Computed values

Formula	Symmetry	Method	Result
Y$_{2}$Au$_{3}$Al$_{4}$Si	#115	DFT-r2SCAN	average Bader charge of Y 1.74 e; average Bader charge of Au -2.95 e; average Bader charge of Al 1.70 e; average Bader charge of Si -1.42 e
Sr$_{3}$ZnNiO$_{6}$	#167	r²SCAN+U shifted to the HSE06 gap	zero-frequency electronic refractive index 2.14; ε$_{∞}$ 4.59; index of refraction at 589 nm 2.26; long-wavelength birefringence 0.092; optical anisotropy Δn (589 nm) 0.116; Abbe number V$_{d}$ 11